At the r²SCAN+rVV10 level, La$_{10}$Sb$_3$Se$_7$ in C2/m, monoclinic shows an energy above hull (E$_{hull}$) of 9 meV per atom, a cohesive energy of 5.52 eV/atom, a total density of states (TDOS) at E$_F$ of 0.50 per eV per atom, a Sommerfeld constant without mass enhancement of 23.6 mJ/(mol K²), a mass density of 6.36 g/cm^3 and an energy of formation including the spin-orbit interaction of -2.045 eV/atom.

According to r2SCAN, Mg2NiAg in P4/mmm has an energy above hull (E$_{hull}$) of 42 meV per atom, a cohesive energy of 2.87 eV/atom, a total density of states (TDOS) at E$_F$ of 0.34 per eV per atom, a Sommerfeld constant without mass enhancement of 3.20 mJ/(mol K²) and a mass density of 5.62 g/cm^3.

According to r²SCAN+rVV10, Sc2PBr2 in P-3m1 has an energy above hull (E$_{hull}$) of 0.0 meV per atom, a cohesive energy of 4.87 eV/atom, a total density of states (TDOS) at E$_F$ of 0.29 per eV per atom, a Sommerfeld constant without mass enhancement of 3.40 mJ/(mol K²) and a mass density of 4.01 g/cm^3.

According to r2SCAN, Ni$_4$ZrSb in F$\bar{4}$3m, cubic has an energy above hull (E$_{hull}$) of 84 meV per atom, a cohesive energy of 4.80 eV/atom, a total density of states (TDOS) at E$_F$ of 0.18 per eV per atom, a Sommerfeld constant without mass enhancement of 2.58 mJ/(mol K²), a mass density of 9.12 g/cm^3 and an energy of formation including the spin-orbit interaction of -0.324 eV/atom.

According to r2SCAN, Al$_4$AgMg in C2/m, monoclinic has an energy above hull (E$_{hull}$) of 108 meV per atom, a cohesive energy of 3.13 eV/atom, a total density of states (TDOS) at E$_F$ of 0.32 per eV per atom, a Sommerfeld constant without mass enhancement of 4.62 mJ/(mol K²) and a mass density of 3.89 g/cm^3.

At the r2SCAN level, In$_4$ZnAg in P4/mmm, tetragonal shows an energy above hull (E$_{hull}$) of 0.0 meV per atom, a cohesive energy of 2.37 eV/atom, a total density of states (TDOS) at E$_F$ of 0.36 per eV per atom, a Sommerfeld constant without mass enhancement of 5.10 mJ/(mol K²) and a mass density of 7.40 g/cm^3.

According to r2SCAN, Pd$_4$NiCa$_2$Ge$_3$ in P$\bar{4}$m2, tetragonal has an energy above hull (E$_{hull}$) of 98 meV per atom, a cohesive energy of 4.29 eV/atom, a total density of states (TDOS) at E$_F$ of 0.62 per eV per atom, a Sommerfeld constant without mass enhancement of 14.7 mJ/(mol K²) and a mass density of 7.19 g/cm^3.

According to r2SCAN, Pd$_{13}$Ni$_2$ in P$\bar{1}$, triclinic has an energy above hull (E$_{hull}$) of 12 meV per atom, a cohesive energy of 4.17 eV/atom, a total density of states (TDOS) at E$_F$ of 1.05 per eV per atom, a Sommerfeld constant without mass enhancement of 37.2 mJ/(mol K²) and a mass density of 11.43 g/cm^3.

At the r2SCAN level, PdRh$_6$Ti$_5$ in Immm, orthorhombic shows an energy above hull (E$_{hull}$) of 12 meV per atom, a cohesive energy of 5.82 eV/atom, a total density of states (TDOS) at E$_F$ of 0.65 per eV per atom, a Sommerfeld constant without mass enhancement of 18.2 mJ/(mol K²) and a mass density of 9.12 g/cm^3.

At the r2SCAN level, Sn$_3$Pt$_2$RhY$_3$ in P$\bar{6}$2m, hexagonal shows an energy above hull (E$_{hull}$) of 0.0 meV per atom, a cohesive energy of 5.47 eV/atom, a total density of states (TDOS) at E$_F$ of 0.39 per eV per atom, a Sommerfeld constant without mass enhancement of 8.28 mJ/(mol K²), a mass density of 9.64 g/cm^3 and an energy of formation including the spin-orbit interaction of -1.133 eV/atom.

According to r2SCAN, Pd$_5$Ca$_4$As$_5$ in Cmcm, orthorhombic has an energy above hull (E$_{hull}$) of 3 meV per atom, a cohesive energy of 4.07 eV/atom, a total density of states (TDOS) at E$_F$ of 0.36 per eV per atom, a Sommerfeld constant without mass enhancement of 11.9 mJ/(mol K²) and a mass density of 6.21 g/cm^3.

At the r2SCAN level, AuCu$_2$Pt$_5$Y$_2$ in P4/mbm, tetragonal shows an energy above hull (E$_{hull}$) of 34 meV per atom, a cohesive energy of 5.58 eV/atom, a total density of states (TDOS) at E$_F$ of 0.41 per eV per atom, a Sommerfeld constant without mass enhancement of 9.6 mJ/(mol K²), a mass density of 14.58 g/cm^3 and an energy of formation including the spin-orbit interaction of -0.768 eV/atom.